BaSr₂AsN (P4/mmm) by HSE06 with spin–orbit coupling => Seebeck coefficient at zero doping and T = 300 K -348 μV/K, Seebeck coefficient at zero doping and T = 600 K -182 μV/K, Seebeck coefficient at zero doping and T = 900 K -121 μV/K
barium tungsten oxide Ba₃W₂O₉ (R-3c), oxygen self-interstitial by r²SCAN with HSE06 band edges (remark: further charges may be stable) => no. of unpaired e⁻ (charge +2) 0.00, no. of unpaired e⁻ (charge +1) 1, no. of unpaired e⁻ (charge 0) 0.00, no. of unpaired e⁻ (charge -2) 0.00